Computed values

At the r2SCAN meta-GGA level, YBiAs2O8 in No. 119 shows a static permittivity of 16.3.
At the r²SCAN, with HSE06's ε∞ level, V3Mg2S5 in No. 12 shows a static permittivity of 10.5.
According to r2SCAN meta-GGA, Ag5VS4F2 in Amm2 has a static permittivity of 16.6.
According to r2SCAN meta-GGA, CsClF6 in No. 166 (-2% strain applied along the [11-20] axis) has a static permittivity of 7.5.
According to r²SCAN and r²SCAN+rVV10, AlCuP2S6 in No. 146 has a static permittivity of 9.0.
According to r2SCAN meta-GGA, SnSbO4 in No. 65 has a static permittivity of 26.5.
At the r²SCAN and r²SCAN+rVV10 level, Al2MgTe4 in No. 121 shows a static permittivity of 8.6.
Measurements on WNa2O4 (Fd-3m) find a static permittivity of 5.7 (ceramic, microwave frequency, cold sintered, optimised sintering and heat treatment). According to revPBE+D3, spinel WNa2O4 has a static permittivity of 5.8.